{"formula": "Cu3Ti4O12", "sg": "Im-3", "xc": "r2SCAN", "permittivity at 633 nm (ε1)": 9.0, "permittivity at 633 nm (ε2)": 4.8}
{"formula": "tetragonal Sr₂Ni₄GeAs₃", "sg": "P4̄m2", "xc": "r2SCAN", "elastic constant (C11) [GPa]": 169, "elastic constant (C12) [GPa]": 52.8, "elastic constant (C13) [GPa]": 73.6, "elastic constant (C33) [GPa]": 153, "elastic constant (C44) [GPa]": 60.1, "elastic constant (C66) [GPa]": 38.1}